r2SCAN gives Mn$_{2}$GaPo (P4/nmm) a unit cell volume of 176.0 Å³, a number of formula units Z of 2 and a volume per atom of 22.00 Å³. SevenNet-0 (machine-learned potential) predicts that Ag2HgSiOTeSe2 (Cm) has a unit cell volume (16 atoms) of 412.2 Å³. SevenNet-0 (machine-learned potential) gives BaLu$_{2}$PdO$_{5}$ (P4/mbm) a unit cell volume (Z = 2) of 244.6 Å³. r²SCAN+rVV10 predicts that Y$_{2}$TlTe (Cmcm) has a unit cell volume of 453.9 Å³, a number of formula units Z of 4 and a volume per atom of 28.37 Å³. r2SCAN gives InSnBi (Pnma) a unit cell volume (Z = 4) of 353.1 Å³. r2SCAN gives SrSc2TiO6 (R32) a unit cell volume (hexagonal axes) of 377.9 Å³ and a number of atoms in the cell of 30. r2SCAN predicts that LuPt$_{2}$B (P6$_{2}$22) has a unit cell volume (12 atoms) of 189.1 Å³ and a volume per atom of 15.76 Å³. r2SCAN predicts that silver sodium nitrite (Fdd2) has a unit cell volume (64 atoms) of 878.1 Å³. PBEsol gives Mo (Im-3m) a unit cell volume of 30.73 Å³ and a number of atoms in the cell of 2. PBEsol gives RbNaHgF$_{6}$ (P312) a unit cell volume of 174.9 Å³, a number of formula units Z of 1 and a volume per atom of 19.43 Å³. r2SCAN predicts that Zn$_{4}$CdS$_{5}$ (I-4m2) has a unit cell volume (20 atoms) of 412.6 Å³ and a volume per atom of 20.63 Å³. r2SCAN predicts that gadolinium niobate (P2/c) has a unit cell volume (Z = 2) of 151.1 Å³.